rhombohedral In2B3AsBi4 (R3m) / HSE06 / volume of the conventional unit cell (hexagonal axes, 30 atoms): 733.5 Å³